Calculated properties

Fe1 Ga12 Y4 (Im-3m, cubic) by r2SCAN -> site moments (Fe) 2.38 μB
Cr5 V1 (Cmmm, orthorhombic) by r2SCAN -> bulk modulus 116 GPa
Np3 Rb4 S10 (I4/mmm, tetragonal) by r2SCAN+rVV10 -> nearest neighbours (Np–S) 2.44 Å, nearest neighbours (Rb–S) 3.34 Å
Cu2 Zn9 Zr3 (Immm, orthorhombic) by r2SCAN -> permittivity at 633 nm (ε1) -2.4, permittivity at 633 nm (ε2) 17
Y2Ni12P7 (P-6), (10-10) surface, ending in NiP over Ni by r2SCAN -> work function 4.92 eV
Mn2 Nb1 Ta1 (Fm-3m, cubic) by r2SCAN -> reflectance (450 nm) 63 %, reflectance (550 nm) 63 %, reflectance (633 nm) 60 %, reflectance (650 nm) 60 %
VSb2 (I4/mcm), Sb 3d core level, reference: antimony, in space group 166 by r2SCAN -> binding energy from the Fermi level 527.99 eV, binding energy shift -0.21 eV, initial state part of the shift -0.19 eV, screening part of the shift -0.01 eV
Ge4 Ni3 Pt2 (P3m1, trigonal) by r2SCAN+rVV10 -> volume 14.5 Å³/atom
Ac2 Co1 Cu1 O6 (C2/m, monoclinic) by HSE06 -> sizes of the largest moments within atomic spheres (Co) 2.91 μB, sizes of the largest moments within atomic spheres (Cu) 1.00 μB
As1 K1 S2 (P-3m1, trigonal) by r2SCAN -> volume 23.1 Å³/atom
film of Cr (110) [Im-3m] on CoSi2 (110) [Fm-3m] by r2SCAN+rVV10 -> work of separation 4.10 J/m², shortest distance across 2.45 Å, contact potential -0.545 eV
Ta2W2C3 (R-3m) by r2SCAN -> net moment 0.00 μB/atom
L12 Ag3In, 3d core orbital of silver, reference: silver, in space group 225 by r2SCAN -> binding energy from the Fermi level 368.67 eV, binding energy shift 0.37 eV, initial state part of the shift 0.35 eV, screening part of the shift 0.02 eV
Bi3 Br7 O1 (P3m1, trigonal) by r2SCAN+rVV10 -> mean electron mass 0.68 m_e
Pd2AgSe (Cmcm) by r2SCAN -> interband ε2 (0.5 eV) 66, interband ε2 (0.75 eV) 46, interband ε2 (1 eV) 36, interband ε2 (1.25 eV) 23, interband ε2 (1.5 eV) 16, interband ε2 (2 eV) 14
ScPdAs (Pnma) by r2SCAN -> interband ε2 (3 eV) 16, interband ε2 (5 eV) 6.8
Bi2 Hg2 Tl1 (I4/mmm, tetragonal) by r2SCAN+rVV10, from the Fermi surface -> mean plasma frequency 6.08 eV
FeAl5 (Pmma) by r2SCAN -> nearest neighbours (Fe–Al) 2.43 Å
Mg1 O7 V3 (Pnma, orthorhombic) by r2SCAN+U (remark: without LO-TO splitting) -> top optical phonon 1070 cm-1
CdPb2Se3 (P-3m1) by PBEsol -> computed smallest direct gap 0.414 eV
Ga1 In1 Lu2 N4 (Amm2, orthorhombic) by mBEEF -> hole mass (harmonic mean over directions) 1.099 m_e
Ba1 La1 P2 Pd2 (P-3m1, trigonal), -3.6% biaxial strain in the (0001) plane by r2SCAN -> density of states within about 0.2 eV of the Fermi level 0.271 states/eV per atom, energy relative to the unstrained cell 42.46 meV/atom, mean in-plane stress, positive in tension -8.589 GPa
Si0.6875Ge0.3125/Si0.875Ge0.125 on Si0.75Ge0.25(001) by HSE06 + SOC -> electron barrier from the first layer into the second -0.154 eV, hole barrier from the first layer into the second 0.142 eV, computed first layer's gap 1.009 eV, computed second layer's gap 0.997 eV
Ba1 Ca3 Te4 (Pm-3m, cubic) by HSE06 -> computed smallest direct gap 2.327 eV
Ge1 Mn3 Te4 (I-42m, tetragonal), on the lattice of Cu3GeTe4 by r2SCAN -> density of states within about 0.2 eV of the Fermi level 0.533 states/eV per atom, spin polarisation near the Fermi level -78.28 %, largest spin moment on one atom 4.136 μB
glassy Ta0.58Ge0.25Zn0.09Al0.08O2.16 by r2SCAN+rVV10 (remark: a learned potential made the glass) -> harmonic heat capacity (100 K) 0.148 J/(g K), harmonic heat capacity (150 K) 0.217 J/(g K), harmonic heat capacity (200 K) 0.271 J/(g K), harmonic heat capacity (250 K) 0.312 J/(g K), harmonic heat capacity (300 K) 0.344 J/(g K), harmonic heat capacity (400 K) 0.388 J/(g K)
Li2NpPuF8 (I-4) by r2SCAN -> sizes of spin moments (with spin-orbit coupling, Np) 3.36 μB, sizes of spin moments (with spin-orbit coupling, Pu) 4.29 μB, net spin moment (with spin-orbit coupling) 0.97 μB per formula unit
C12H32Er2O22 (P-1, triclinic) by r2SCAN+rVV10 (remark: 4f levels left out) -> energy above hull 56 meV/atom, density 2.49 g/cm³
Ca2 O6 Si1 Ti1 (Fm-3m, cubic) by r2SCAN -> energy above hull 82 meV/atom, cohesive energy 6.34 eV/atom, density 4.11 g/cm³
As2 O1 S2 (C2/m, monoclinic) by OFR2 -> computed smallest direct gap 1.490 eV
B3 V2 (Cmcm, orthorhombic), +3% uniaxial strain along [100], other dimensions held by r2SCAN -> lowest optical phonon at the zone centre (negative if imaginary) 178.3 cm⁻¹
B2 Mg1 O6 Pt1 (R-3, rhombohedral), at 300 K by r2SCAN -> frequency below which heat is carried in 100 nm grains (50%) 118 cm-1, frequency below which heat is carried in 100 nm grains (90%) 281 cm-1